First-principles data

Calculations on silver aluminum disulfide [Pna21] with DFT (r2SCAN) yield an rms vibrational amplitude of Ag in the a direction at 298 K of 0.176 Å, a u_rms(Ag) along b at 298 K of 0.165 Å, an rms vibrational amplitude of silver in the c direction at 298 K of 0.151 Å, an rms vibrational amplitude of Al in the a direction at 298 K of 0.102 Å, a u_rms(Al) along b at 298 K of 0.102 Å and an rms vibrational amplitude of aluminum in the c direction at 298 K of 0.100 Å.

With DFT (r2SCAN), we obtain for CaCuIn2 [Cmcm] an rms vibrational amplitude of In in the a direction at 298 K of 0.101 Å, a u_rms(In) along b at 298 K of 0.107 Å and an rms vibrational amplitude of indium in the c direction at 298 K of 0.088 Å.

With DFT (r2SCAN), we obtain for L10 NiCu [P4/mmm] an rms vibrational amplitude of nickel in the c direction at 298 K of 0.071 Å, a √⟨u_⊥c²⟩ of Ni at 298 K of 0.074 Å, an rms vibrational amplitude of copper in the c direction at 298 K of 0.071 Å and a √⟨u_⊥c²⟩ of Cu at 298 K of 0.071 Å.

Calculations on Cu2GaBS4 [I-4] with DFT (r2SCAN) yield an rms vibrational amplitude of copper in the c direction at 298 K of 0.108 Å, a √⟨u_⊥c²⟩ of Cu at 298 K of 0.106 Å, an rms vibrational amplitude of gallium in the c direction at 298 K of 0.081 Å, a √⟨u_⊥c²⟩ of Ga at 298 K of 0.084 Å, an rms vibrational amplitude of boron in the c direction at 298 K of 0.081 Å and a √⟨u_⊥c²⟩ of B at 298 K of 0.081 Å.

Calculations on AlCrSe3 [Pnma] with DFT (r2SCAN) yield an rms vibrational amplitude of Al in the a direction at 298 K of 0.110 Å, a u_rms(Al) along b at 298 K of 0.095 Å, an rms vibrational amplitude of aluminum in the c direction at 298 K of 0.106 Å, an rms vibrational amplitude of Cr in the a direction at 298 K of 0.096 Å, a u_rms(Cr) along b at 298 K of 0.084 Å and an rms vibrational amplitude of chromium in the c direction at 298 K of 0.091 Å.

Calculations on Ba(SCN)Cl·H2O [Pnma] with r²SCAN+rVV10 yield an rms vibrational amplitude of O in the a direction at 298 K of 0.233 Å, a u_rms(O) along b at 298 K of 0.158 Å, an rms vibrational amplitude of oxygen in the c direction at 298 K of 0.156 Å, an rms vibrational amplitude of N in the a direction at 298 K of 0.126 Å, a u_rms(N) along b at 298 K of 0.144 Å and an rms vibrational amplitude of nitrogen in the c direction at 298 K of 0.181 Å.

Calculations on Cu2BeSiSe4 [I-42m] with DFT (r2SCAN) yield an rms vibrational amplitude of selenium in the c direction at 298 K of 0.087 Å and a √⟨u_⊥c²⟩ of Se at 298 K of 0.089 Å.

With DFT (r2SCAN), we obtain for Ca4O3F2 [C2/m] an rms vibrational amplitude of Ca in the a direction at 298 K of 0.080 Å, a u_rms(Ca) along b at 298 K of 0.074 Å, an rms vibrational amplitude of calcium in the c direction at 298 K of 0.076 Å, an rms vibrational amplitude of O in the a direction at 298 K of 0.081 Å, a u_rms(O) along b at 298 K of 0.077 Å and an rms vibrational amplitude of oxygen in the c direction at 298 K of 0.082 Å.

With DFT (r2SCAN), we obtain for NaGeNbO5 [P21/c] an rms vibrational amplitude of Nb in the a direction at 298 K of 0.073 Å, a u_rms(Nb) along b at 298 K of 0.068 Å, an rms vibrational amplitude of niobium in the c direction at 298 K of 0.067 Å, an rms vibrational amplitude of O in the a direction at 298 K of 0.094 Å, a u_rms(O) along b at 298 K of 0.091 Å and an rms vibrational amplitude of oxygen in the c direction at 298 K of 0.098 Å.

With DFT (r2SCAN), we obtain for SrLa2HfO6 [R3] an rms vibrational amplitude of strontium in the c direction at 298 K of 0.089 Å, a √⟨u_⊥c²⟩ of Sr at 298 K of 0.078 Å, an rms vibrational amplitude of lanthanum in the c direction at 298 K of 0.088 Å, a √⟨u_⊥c²⟩ of La at 298 K of 0.075 Å, an rms vibrational amplitude of hafnium in the c direction at 298 K of 0.074 Å and a √⟨u_⊥c²⟩ of Hf at 298 K of 0.063 Å.

With r²SCAN+U, we obtain for SrCo6O11 [P63/mmc] an rms vibrational amplitude of strontium in the c direction at 298 K of 0.073 Å, a √⟨u_⊥c²⟩ of Sr at 298 K of 0.079 Å, an rms vibrational amplitude of cobalt in the c direction at 298 K of 0.062 Å, a √⟨u_⊥c²⟩ of Co at 298 K of 0.050 Å, an rms vibrational amplitude of oxygen in the c direction at 298 K of 0.066 Å and a √⟨u_⊥c²⟩ of O at 298 K of 0.065 Å.

With DFT (r2SCAN), we obtain for Sr5(AsO4)3Cl [P63/m] an rms vibrational amplitude of chlorine in the c direction at 298 K of 0.151 Å and a √⟨u_⊥c²⟩ of Cl at 298 K of 0.120 Å.

Calculations on LuBiO4 [C2/c] with DFT (r2SCAN) yield an rms vibrational amplitude of O in the a direction at 298 K of 0.085 Å, a u_rms(O) along b at 298 K of 0.079 Å and an rms vibrational amplitude of oxygen in the c direction at 298 K of 0.089 Å.

With r²SCAN+rVV10, we obtain for PbBi2Po2S2 [R-3m] an rms vibrational amplitude of lead in the c direction at 298 K of 0.116 Å, a √⟨u_⊥c²⟩ of Pb at 298 K of 0.121 Å, an rms vibrational amplitude of bismuth in the c direction at 298 K of 0.132 Å, a √⟨u_⊥c²⟩ of Bi at 298 K of 0.114 Å, an rms vibrational amplitude of polonium in the c direction at 298 K of 0.115 Å and a √⟨u_⊥c²⟩ of Po at 298 K of 0.108 Å.

With DFT (r2SCAN), we obtain for hexagonal perovskite Ba3ZnRu2O9 an rms vibrational amplitude of barium in the c direction at 298 K of 0.089 Å, a √⟨u_⊥c²⟩ of Ba at 298 K of 0.081 Å, an rms vibrational amplitude of zinc in the c direction at 298 K of 0.076 Å, a √⟨u_⊥c²⟩ of Zn at 298 K of 0.077 Å, an rms vibrational amplitude of ruthenium in the c direction at 298 K of 0.062 Å and a √⟨u_⊥c²⟩ of Ru at 298 K of 0.061 Å.

Calculations on Sr2MnAs2 [Ibam] with r²SCAN+rVV10 yield an rms vibrational amplitude of Sr in the a direction at 298 K of 0.111 Å, a u_rms(Sr) along b at 298 K of 0.104 Å, an rms vibrational amplitude of strontium in the c direction at 298 K of 0.099 Å, an rms vibrational amplitude of Mn in the a direction at 298 K of 0.094 Å, a u_rms(Mn) along b at 298 K of 0.101 Å and an rms vibrational amplitude of manganese in the c direction at 298 K of 0.094 Å.

With r²SCAN+U, we obtain for brownmillerite-type Ca2Cr2O5 an rms vibrational amplitude of Ca in the a direction at 298 K of 0.073 Å, a u_rms(Ca) along b at 298 K of 0.080 Å, an rms vibrational amplitude of calcium in the c direction at 298 K of 0.096 Å, an rms vibrational amplitude of Cr in the a direction at 298 K of 0.066 Å, a u_rms(Cr) along b at 298 K of 0.063 Å and an rms vibrational amplitude of chromium in the c direction at 298 K of 0.066 Å.

With DFT (r2SCAN), we obtain for cesium chlorochromate [Pnma] an rms vibrational amplitude of Cs in the a direction at 298 K of 0.175 Å, a u_rms(Cs) along b at 298 K of 0.174 Å, an rms vibrational amplitude of cesium in the c direction at 298 K of 0.165 Å, an rms vibrational amplitude of Cr in the a direction at 298 K of 0.149 Å, a u_rms(Cr) along b at 298 K of 0.158 Å and an rms vibrational amplitude of chromium in the c direction at 298 K of 0.154 Å.

Calculations on Ba2Cr3As2O2 [I4/mmm] with DFT (r2SCAN) yield an rms vibrational amplitude of barium in the c direction at 298 K of 0.085 Å, a √⟨u_⊥c²⟩ of Ba at 298 K of 0.081 Å, an rms vibrational amplitude of chromium in the c direction at 298 K of 0.096 Å, a √⟨u_⊥c²⟩ of Cr at 298 K of 0.086 Å, an rms vibrational amplitude of arsenic in the c direction at 298 K of 0.099 Å and a √⟨u_⊥c²⟩ of As at 298 K of 0.088 Å.

Calculations on Ba3CaIrO6 [R-3c] with DFT (r2SCAN) yield an rms vibrational amplitude of oxygen in the c direction at 298 K of 0.082 Å and a √⟨u_⊥c²⟩ of O at 298 K of 0.090 Å.

Calculations on AuRhF6 [R-3] with DFT (r2SCAN) yield an rms vibrational amplitude of gold in the c direction at 298 K of 0.089 Å, a √⟨u_⊥c²⟩ of Au at 298 K of 0.091 Å, an rms vibrational amplitude of rhodium in the c direction at 298 K of 0.085 Å, a √⟨u_⊥c²⟩ of Rh at 298 K of 0.088 Å, an rms vibrational amplitude of fluorine in the c direction at 298 K of 0.131 Å and a √⟨u_⊥c²⟩ of F at 298 K of 0.117 Å.

Calculations on BaZn2Si2O7 [Cmcm] with DFT (r2SCAN) yield an rms vibrational amplitude of Ba in the a direction at 298 K of 0.108 Å, a u_rms(Ba) along b at 298 K of 0.119 Å, an rms vibrational amplitude of barium in the c direction at 298 K of 0.088 Å, an rms vibrational amplitude of Zn in the a direction at 298 K of 0.088 Å, a u_rms(Zn) along b at 298 K of 0.100 Å and an rms vibrational amplitude of zinc in the c direction at 298 K of 0.086 Å.

With DFT (r2SCAN), we obtain for sodium octafluorotantalate [C2/c] an rms vibrational amplitude of F in the a direction at 298 K of 0.133 Å, a u_rms(F) along b at 298 K of 0.134 Å and an rms vibrational amplitude of fluorine in the c direction at 298 K of 0.142 Å.

With DFT (r2SCAN), we obtain for hydrated lime [C2/c] an rms vibrational amplitude of H in the a direction at 298 K of 0.172 Å, a u_rms(H) along b at 298 K of 0.184 Å and an rms vibrational amplitude of hydrogen in the c direction at 298 K of 0.206 Å.